Calculated properties

compound & symmetry & functional & remark & result \\
\hline
Mg5RhPd5Pb & Cmmm, #65 & r²SCAN & - & unit cell volume 779.0 Å³; number of atoms in the cell 48 \\
NbRhPt3 & Cmcm, #63 & GGA-PBEsol & - & unit cell volume (20 atoms) 300.1 Å³ \\
AlS & P-3m1 & r²SCAN+D3(BJ) & - & cell volume V (4 atoms) 87.05 Å³ \\
Ba3V2O3S4 & P63, #173 & r²SCAN & - & conventional cell volume 536.6 Å³; number of formula units Z 2; volume per atom 22.36 Å³ \\
KReCl5 & C2/c, #15 & r²SCAN & - & unit cell volume 813.4 Å³; number of formula units Z 4 \\
RbKRh2O4 & P-6m2, #187 & r²SCAN & - & unit-cell volume 104.2 Å³; number of formula units Z 1 \\
RuNi3Si8 & Pm-3m & GGA-PBEsol & - & unit cell volume (12 atoms) 161.3 Å³ \\
ordered NbSe1.5S0.5 & P-3m1, #164 & r²SCAN+rVV10 & - & conventional cell volume 257.4 Å³; number of atoms in the cell 12 \\
ZnSn4Te5 & P3m1, #156 & r²SCAN+rVV10 & - & unit cell volume 319.1 Å³; number of formula units Z 1 \\
Ca3NbO5 & P63/mmc, #194 & r²SCAN & - & unit cell volume (18 atoms) 256.5 Å³ \\
CuHgSeI & Pna21 & r²SCAN+rVV10 & - & cell volume V (16 atoms) 441.4 Å³ \\
SrFe(TeO3)2 & C2/c, #15 & r²SCAN+U & - & cell volume (40 atoms) 732.8 Å³ \\
ZnInAlTe4 & I-4, #82 & r²SCAN & - & cell volume V 460.4 Å³; number of atoms in the cell 14 \\
HfZrGeSiS8 & I-4 & MACE-MPA-0 (machine-learned potential) & - & cell volume 456.4 Å³; number of atoms in the cell 24 \\
EuIr2B2 & Fddd & GGA-PBE & - & cell volume V 607.2 Å³; number of atoms in the cell 40 \\
potassium periodate & P2/c, #13 & r²SCAN & - & conventional cell volume (Z = 2) 193.6 Å³ \\
Al3PAs2 & Imm2 & WC & - & unit cell volume 268.8 Å³; number of atoms in the cell 12 \\
MnFeSn & Pnma & r²SCAN & doubtful & conventional cell volume 193.1 Å³; number of formula units Z 4 \\
MgCd2Se3 & Cmc21, #36 & r²SCAN & - & cell volume 671.2 Å³; number of formula units Z 4 \\
Fe3Co3Pt & I4mm, #107 & GGA-PBEsol & - & cell volume V (Z = 2) 162.3 Å³ \\
Zr2NiP & Amm2, #38 & AM05 & - & cell volume V 129.7 Å³; number of atoms in the cell 8 \\
PdGe & P63/mmc & vdW-DF-C09 & doubtful: it relaxed to a cell whose proportions differ from the given one's by over 8% & cell volume V (Z = 2) 67.68 Å³ \\
Ca3ZnO4 & Pm & GGA-PBEsol & - & unit cell volume (8 atoms) 119.6 Å³ \\
Ga2B3N3P2 & Cm, #8 & GGA-PBE & - & cell volume V 209.6 Å³; number of atoms in the cell 20 \\
SrAgO2 & P4/mmm & r²SCAN-L & - & unit cell volume 59.92 Å³; number of formula units Z 1; volume per atom 14.98 Å³ \\
BaSrZr2O6 & Fm-3m, #225 & GGA-PBEsol & - & cell volume 575.4 Å³; number of formula units Z 4; volume per atom 14.39 Å³ \\
Ba5V3O12F & P63/m & r²SCAN & - & unit cell volume 744.2 Å³; number of formula units Z 2 \\
LuCuSn & P63/mmc, #194 & HSE & - & conventional cell volume 125.9 Å³; number of formula units Z 2; volume per atom 20.98 Å³ \\
In3GaAsSb3 & R3m & SevenNet-l3i5 (machine-learned potential) & - & unit cell volume (hexagonal axes, 24 atoms) 796.3 Å³; volume per atom 33.18 Å³ \\
Ni3Ga2Ge & P-6m2, #187 & r²SCAN & - & unit-cell volume 82.98 Å³; number of atoms in the cell 6; volume per atom 13.83 Å³ \\
HfMoN2 & P-3m1, #164 & GGA-PBE & - & unit cell volume 44.13 Å³; number of atoms in the cell 4 \\
Hf5RhGa2 & I4/mcm & r²SCAN & - & unit cell volume (32 atoms) 621.1 Å³ \\